Crystal & Symmetry & Theory & Unit cell volume (4 atoms) [Å³] \\
\hline
GaAlNAs & No. 25 & SCAN & 63.99 \\